DFT results

When hexagonal V2AlN (space group P63/mmc) is calculated with r2SCAN+rVV10, the volume of the conventional unit cell (8 atoms) is 92.72 Å³.
We ran HSE06+D3 on monoclinic Mn(O2)(OH)2·4H2O (space group C2/c) and found that its volume of the unit cell is 656.6 Å³, its number of atoms in the cell is 76 and its volume per atom is 8.640 Å³.